Calculated properties

compound & space group & theory & remark & total spin moment [μB per formula unit] \\
\hline
NbRuO$_4$ & Cmmm & DFT-PBEsol & - & 0.15 \\
La$_5$PS$_4$ & I4/mmm & r²SCAN+rVV10 & - & 0.00 \\
Cu$_2$Cs$_2$Cl$_3$Br$_3$ & Cm & DFT (LDA) & doubtful & 0.00 \\
YB$_2$C & Pbam & DFT-r2SCAN & - & 0.00 \\
InAsSe & Pnma & optB86b-vdW & - & 0.00 \\
MnCsH$_3$ & P6$_3$/mmc & r²SCAN+rVV10 & - & 0.00 \\
GeSb$_2$Se$_5$ & P2$_1$/c & r²SCAN+rVV10 & - & 0.00 \\
BaGa2Te4 & I422 & DFT-HSE06 & - & 0.00 \\
Cu$_2$Fe$_3$Pt$_3$ & Cmmm & DFT (LDA) & another spin order may be lower & 9.97 \\
Ag$_3$KO$_2$ & Ima2 & DFT-r2SCAN & - & 0.00 \\
MnNaCsF$_6$ & F-43m & PBEsol+U & another spin order may be lower & 3.00 \\
Al$_3$Ca$_8$ & C2/m & DFT-r2SCAN & the magnetic order is undecided & 0.56 \\